{"compound": "orthorhombic Ru3Rh3Al2", "space_group": "Pmmm, orthorhombic", "method": "HSE06", "volume of the conventional unit cell [Å³]": 108.2, "number of atoms in the cell": 8}
{"compound": "orthorhombic ZrPtSi2", "space_group": "Pmc21, orthorhombic", "method": "PET-MAD-S 1.6 (machine-learned potential)", "cell volume V [Å³]": 132.3, "number of atoms in the cell": 8}
{"compound": "cubic VRe", "space_group": "Pm-3m, cubic", "method": "PBE", "volume of the unit cell (Z = 1) [Å³]": 27.98}
{"compound": "monoclinic ScAs3Se6", "space_group": "C2/c, monoclinic", "method": "r2SCAN+rVV10", "cell volume [Å³]": 2035, "number of atoms in the cell": 80, "volume per atom [Å³]": 25.44}
{"compound": "triclinic In2AlGaB2P6", "space_group": "P1, triclinic", "method": "r2SCAN", "volume of the conventional unit cell [Å³]": 223.3, "number of formula units Z": 1}
{"compound": "tetragonal Ga5P3As2", "space_group": "I-4m2, tetragonal", "method": "r2SCAN", "unit cell volume [Å³]": 423.9, "number of formula units Z": 2}
{"compound": "InGa2UCl8", "space_group": "P2/m", "method": "r2SCAN+rVV10", "cell volume (Z = 1) [Å³]": 381.8, "volume per atom [Å³]": 31.82}
{"compound": "tetragonal TiTaO4", "space_group": "I-4m2, tetragonal", "method": "PBEsol", "volume of the unit cell [Å³]": 146.0, "number of atoms in the cell": 12}
{"compound": "triclinic OsBr3Cl2", "space_group": "P-1, triclinic", "method": "r2SCAN+rVV10", "cell volume (Z = 2) [Å³]": 325.1, "volume per atom [Å³]": 27.09}
{"compound": "tetragonal Li2BaGeSe4", "space_group": "I-42m, tetragonal", "method": "PBE", "cell volume (16 atoms) [Å³]": 420.5}
{"compound": "orthorhombic Cu2Ga2SeTe3", "space_group": "Fmm2, orthorhombic", "method": "r2SCAN", "cell volume V [Å³]": 828.4, "number of formula units Z": 4, "volume per atom [Å³]": 25.89}
{"compound": "rhombohedral Ga7P2As2Sb3", "space_group": "R3m, rhombohedral", "method": "r2SCAN+D3(BJ)-ATM", "unit cell volume (hexagonal axes, Z = 3) [Å³]": 1019}
{"compound": "cubic MgNbCuNi", "space_group": "F-43m, cubic", "method": "SevenNet-l3i5 (machine-learned potential)", "unit cell volume (16 atoms) [Å³]": 230.9}
{"compound": "orthorhombic KRb3Li4Te4", "space_group": "Fmm2, orthorhombic", "method": "HSE06", "cell volume [Å³]": 1530, "number of formula units Z": 4}
{"compound": "orthorhombic Ru7Pt3", "space_group": "Amm2, orthorhombic", "method": "PET-MAD-S 1.6 (machine-learned potential)", "unit-cell volume (Z = 2) [Å³]": 280.3}
{"compound": "monoclinic PmP2O6Br", "space_group": "P21, monoclinic", "method": "r2SCAN+rVV10", "unit cell volume (20 atoms) [Å³]": 362.6}
{"compound": "monoclinic CsSc10Te12", "space_group": "P21/m, monoclinic", "method": "r2SCAN", "unit cell volume [Å³]": 1394, "number of formula units Z": 2, "volume per atom [Å³]": 30.31}
{"compound": "cubic ScPt4Au", "space_group": "F-43m, cubic", "method": "MACE-MPA-0 (machine-learned potential)", "cell volume (24 atoms) [Å³]": 417.3, "volume per atom [Å³]": 17.39}
{"compound": "monoclinic Ti3Pd4Zn2", "space_group": "C2/m, monoclinic", "method": "r2SCAN", "unit cell volume [Å³]": 271.6, "number of formula units Z": 2}
{"compound": "orthorhombic B4N3P", "space_group": "Imm2, orthorhombic", "method": "GFN1-xTB (tight binding)", "unit-cell volume [Å³]": 161.3, "number of atoms in the cell": 16}
{"compound": "WZ GaAs", "method": "PBEsol", "cell volume V (4 atoms) [Å³]": 92.05, "volume per atom [Å³]": 23.01}
{"compound": "rhombohedral W2Si3O12", "space_group": "R-3c, rhombohedral", "method": "r2SCAN0", "volume of the conventional unit cell (hexagonal axes) [Å³]": 1437, "number of atoms in the cell": 102, "volume per atom [Å³]": 14.09}
{"compound": "D019 Ti3Al", "method": "PBE", "unit-cell volume (Z = 2) [Å³]": 133.4}
{"compound": "BeHg3S4", "space_group": "P-43m", "method": "HSE06", "unit cell volume (Z = 1) [Å³]": 179.3, "volume per atom [Å³]": 22.42}